| compound | symmetry | theory | remark | mixing energy relative to Rh4Pt5 and Ag4Pt5 in the I4/mmm structure [meV per atom] |
|---|---|---|---|---|
| Ag3RhPt5 | Fmm2 | LDA (VWN) | doubtful: it includes the strain energy of another functional's geometry | 51.62 |